Calculations on Mo3 O4 Si1 (space group No. 44) with DFT (PBEsol) yield a cell volume (Z = 2) of 174.0 Å³. Calculations on rock-salt CaSe with DFT (PBE) yield a cell volume of 211.8 Å³ and a number of formula units Z of 4. With DFT (PBEsol), we obtain for Al3 Mo2 (space group No. 12) a cell volume of 149.2 Å³, a number of atoms in the cell of 10 and a volume per atom of 14.92 Å³. Calculations on Ac2 Ag1 Mg1 (space group No. 225) with r2SCAN meta-GGA yield a cell volume (16 atoms) of 530.9 Å³. With r2SCAN meta-GGA, we obtain for Bi1 Ge1 O5 Sb1 (space group No. 8) a cell volume (Z = 4) of 465.9 Å³ and a volume per atom of 14.56 Å³. With r2SCAN meta-GGA, we obtain for Ti3Au3C2 (space group P63/mmc) a cell volume (16 atoms) of 224.0 Å³ and a volume per atom of 14.00 Å³. Calculations on Bi1 Cl3 S4 W2 (space group No. 149) with r2SCAN meta-GGA yield a cell volume of 494.4 Å³ and a number of atoms in the cell of 20. Calculations on SnGe3 (space group P63mc) with GFN1-xTB (tight binding) yield a cell volume (8 atoms) of 209.2 Å³.